First-principles data

Within r2SCAN+rVV10 with HSE06 band edges, P21/m Bi2In4S9(001) on F-43m InSb(110) is found to have an Ev(Bi2In4S9) - Ev(InSb) of -1.35 eV and an Ec(Bi2In4S9) - Ec(InSb) of 0.866 eV.
Tl3RhO6 (R-3) was studied in r²SCAN, where its Rh–O nearest-neighbor distance equals 2.00 Å and its Tl–O nearest-neighbor distance equals 2.25 Å.
Within r2SCAN+rVV10, amorphous Al42B29Si29 oxide (remark: a learned potential made the glass) is found to have a ρ of 2.439 g cm⁻³, a Young's modulus of 71.178 GPa, a cation coordination number (mean) of 3.842, a bond length (mean) of 1.645 Å and a formation energy of -2.913 eV atom⁻¹.
Within r²SCAN, NbPtB (No. 63) is found to have an absorption cross section per unit volume of a small sphere in water from 400 to 700 nm of 11 μm²/μm³ and an absorption cross section per unit volume of a small sphere in water from 700 to 1350 nm of 3.8 μm²/μm³.
Within r2SCAN shifted to the HSE06 gap, Pu2SeF4 (No. 166) is found to have a calculated optical absorption onset relative to Eg of 0.03 eV, a direct optical absorption onset E_onset at 10 μm⁻¹ of 2.81 eV, a direct-transition absorption coefficient α(589 nm) of 0.00 per μm and a theoretical maximum power conversion efficiency of a 0.5 μm thick solar cell from direct absorption of 13.6 %.
Ti3PdZn6 (No. 11) was studied in r²SCAN, where its titanium 3d density of states at the Fermi energy per eV per titanium atom equals 1.07, its palladium 4d density of states at the Fermi energy per eV per palladium atom equals 0.21 and its zinc 3d density of states at the Fermi energy per eV per zinc atom equals 0.014.
Negative charge carriers (e⁻) in BaGa2Se4 (No. 66) was studied in HSE06+SOC, where its highest power factor normalised by the relaxation time at 300 K equals 3.5 ×10¹⁰ W/(m K² s), its highest power factor normalised by the relaxation time at 600 K equals 11 ×10¹⁰ W/(m K² s) and its highest power factor normalised by the relaxation time at 900 K equals 20 ×10¹⁰ W/(m K² s).
Within GGA-PBEsol, LuZr4In (No. 65) is found to have a lowest zone-center optical phonon frequency (negative if imaginary) of 84.49 cm⁻¹.